Calculations on NiClF<sub>2</sub> in R-3m, rhombohedral with r²SCAN+U+rVV10 yield an E_above_hull of 277 meV atom⁻¹, a DOS at the Fermi level of 0.20 per eV per atom, a band-structure Sommerfeld coefficient γ<sub>band</sub> of 1.92 mJ/(mol K²) and a volumetric mass density of 3.34 g/cc.

With DFT-r2SCAN, we obtain for Ni<sub>3</sub>Pd<sub>2</sub>Pt<sub>3</sub> in Pmmm, orthorhombic an E_above_hull of 59 meV atom⁻¹, an energy of cohesion of 4.94 eV atom⁻¹, a DOS at the Fermi level of 1.20 per eV per atom, a band-structure Sommerfeld coefficient γ<sub>band</sub> of 22.64 mJ/(mol K²), a volumetric mass density of 14.82 g/cc and a heat of formation with spin-orbit effects included of -0.041 eV atom⁻¹.

Calculations on Sc2ZrRu2 in Cmmm with DFT-r2SCAN yield an E_above_hull of 76 meV atom⁻¹, an energy of cohesion of 5.79 eV atom⁻¹, a DOS at the Fermi level of 0.46 per eV per atom, a band-structure Sommerfeld coefficient γ<sub>band</sub> of 5.35 mJ/(mol K²) and a volumetric mass density of 6.45 g/cc.

Calculations on YW<sub>2</sub>Si<sub>2</sub>C in P4/mmm, tetragonal with DFT-r2SCAN yield an E_above_hull of 85 meV atom⁻¹, an energy of cohesion of 6.55 eV atom⁻¹, a DOS at the Fermi level of 0.37 per eV per atom, a band-structure Sommerfeld coefficient γ<sub>band</sub> of 5.22 mJ/(mol K²), a volumetric mass density of 9.31 g/cc and a heat of formation with spin-orbit effects included of -0.365 eV atom⁻¹.

Calculations on Ag<sub>2</sub>VSe<sub>4</sub> in P-42m, tetragonal with r²SCAN+rVV10 yield an E_above_hull of 119 meV atom⁻¹, an energy of cohesion of 3.47 eV atom⁻¹, a DOS at the Fermi level of 0.52 per eV per atom, a band-structure Sommerfeld coefficient γ<sub>band</sub> of 8.47 mJ/(mol K²) and a volumetric mass density of 5.12 g/cc.

Calculations on SrPtGa2Ge in Imm2 with DFT-r2SCAN yield an E_above_hull of 81 meV atom⁻¹, an energy of cohesion of 4.05 eV atom⁻¹, a DOS at the Fermi level of 0.33 per eV per atom, a band-structure Sommerfeld coefficient γ<sub>band</sub> of 3.95 mJ/(mol K²), a volumetric mass density of 8.22 g/cc and a heat of formation with spin-orbit effects included of -0.631 eV atom⁻¹.

Calculations on V<sub>3</sub>WIr<sub>6</sub> in P2<sub>1</sub>/m, monoclinic with DFT-r2SCAN yield an E_above_hull of 43 meV atom⁻¹, an energy of cohesion of 6.95 eV atom⁻¹, a DOS at the Fermi level of 0.62 per eV per atom, a band-structure Sommerfeld coefficient γ<sub>band</sub> of 14.5 mJ/(mol K²), a volumetric mass density of 17.65 g/cc and a heat of formation with spin-orbit effects included of -0.481 eV atom⁻¹.

Calculations on Ba<sub>3</sub>Fe<sub>2</sub>PdO<sub>9</sub> in P-3m1, trigonal with r²SCAN+U yield an E_above_hull of 74 meV atom⁻¹, a DOS at the Fermi level of 0.60 per eV per atom, a band-structure Sommerfeld coefficient γ<sub>band</sub> of 21.3 mJ/(mol K²) and a volumetric mass density of 6.73 g/cc.

Calculations on Ca<sub>7</sub>Ag<sub>3</sub>N<sub>2</sub> in Cmmm, orthorhombic with DFT-r2SCAN yield an E_above_hull of 42 meV atom⁻¹, an energy of cohesion of 3.29 eV atom⁻¹, a DOS at the Fermi level of 0.57 per eV per atom, a band-structure Sommerfeld coefficient γ<sub>band</sub> of 16.2 mJ/(mol K²) and a volumetric mass density of 3.72 g/cc.

Calculations on MgPd<sub>2</sub>In in Cmcm, orthorhombic with DFT-r2SCAN yield an E_above_hull of 13 meV atom⁻¹, an energy of cohesion of 3.77 eV atom⁻¹, a DOS at the Fermi level of 0.35 per eV per atom, a band-structure Sommerfeld coefficient γ<sub>band</sub> of 3.32 mJ/(mol K²) and a volumetric mass density of 8.80 g/cc.

Calculations on Sr<sub>4</sub>PdCu<sub>3</sub> in Pmm2, orthorhombic with DFT-r2SCAN yield an E_above_hull of 26 meV atom⁻¹, an energy of cohesion of 3.06 eV atom⁻¹, a DOS at the Fermi level of 0.45 per eV per atom, a band-structure Sommerfeld coefficient γ<sub>band</sub> of 8.48 mJ/(mol K²) and a volumetric mass density of 4.79 g/cc.

With DFT-r2SCAN, we obtain for DyNiGe<sub>2</sub> in Immm, orthorhombic an E_above_hull of 9 meV atom⁻¹, a DOS at the Fermi level of 0.36 per eV per atom, a band-structure Sommerfeld coefficient γ<sub>band</sub> of 3.40 mJ/(mol K²) and a volumetric mass density of 8.76 g/cc.